crystal  symmetry  theory  calculated onset above band gap [eV]  onset of direct absorption at 10 per μm [eV]  direct absorption at 589 nm [per μm]  efficiency of an ideal solar cell 0.5 μm thick by direct absorption [%]
BiHgTeI  P3m1  r2SCAN shifted to the HSE06 gap + spin-orbit coupling  0.08  1.44  30  14.9
TiBO3  C2/c, #15  r2SCAN+U shifted to the HSE06 gap  0.30  3.26  0.00  5.5